Within r2SCAN, Ca2Pd2Ge (space group Fdd2) is found to have a single-crystal elastic constant C11 of 98.4 GPa, a single-crystal elastic constant C12 of 55.5 GPa, a single-crystal elastic constant C13 of 47.2 GPa, a single-crystal elastic constant C22 of 91.8 GPa, a single-crystal elastic constant C23 of 48.2 GPa and a single-crystal elastic constant C33 of 97.7 GPa.
Within r2SCAN, CsPO2F2 (space group Pnma) is found to have a single-crystal elastic constant C44 of 6.9 GPa, a single-crystal elastic constant C55 of 5.0 GPa and a single-crystal elastic constant C66 of 8.8 GPa.